DFT results

When IrSi (space group P2₁/c, monoclinic) is calculated with DFT-r2SCAN, the computed Eg (with SOC) is 0.00 eV.

When HI2 (space group C2/m) is calculated with DFT-HSE06, the computed Eg (with SOC) is 0.00 eV.

We ran DFT-r2SCAN on Ti₂FeCoIr₂In₂ (space group P-4m2, tetragonal) and found that its computed Eg (with SOC) is 0.00 eV.

When Ag₄SiTe₅ (space group I4, tetragonal) is calculated with DFT-HSE06, the computed Eg (with SOC) is 0.00 eV.

We ran DFT-r2SCAN on ZrTaV₂Ge₂ (space group P4mm, tetragonal) and found that its computed Eg (with SOC) is 0.00 eV.

We ran DFT-HSE06 on In₁₅IrTaV₁₅O₆₄ (space group P1, triclinic) and found that its computed Eg (with SOC) is 1.69 eV.

We ran DFT-r2SCAN on Ca₂MnIr₃Ge₄ (space group P-4m2, tetragonal) and found that its computed Eg (with SOC) is 0.00 eV.

We ran DFT-r2SCAN on La₃FeSn₃ (space group C2/m, monoclinic) and found that its computed Eg (with SOC) is 0.00 eV.

We ran DFT-r2SCAN on Mg₂Pt₂In (space group C2/c, monoclinic) and found that its computed Eg (with SOC) is 0.00 eV.

When HfCrC (space group P-62m, hexagonal) is calculated with DFT-r2SCAN, the computed Eg (with SOC) is 0.00 eV.

When Sr₂IO₆ (space group P4/mnc, tetragonal) is calculated with DFT-r2SCAN, the computed Eg (with SOC) is 0.00 eV.

When Li₂AuGe (space group F-43m, cubic) is calculated with DFT-r2SCAN, the computed Eg (with SOC) is 0.00 eV.

We ran DFT-r2SCAN on Ca₅LaTl₆ (space group Cmmm, orthorhombic) and found that its computed Eg (with SOC) is 0.00 eV.

When Yb₄Bi₃ (space group I-43d, cubic) is calculated with r²SCAN+rVV10, the computed Eg (with SOC) is 0.00 eV.

We ran DFT-r2SCAN on Mg₅Au₆ (space group Immm, orthorhombic) and found that its computed Eg (with SOC) is 0.00 eV.

When Ce2U3O10 (space group P-1) is calculated with r²SCAN+U, the computed Eg (with SOC) is 0.00 eV.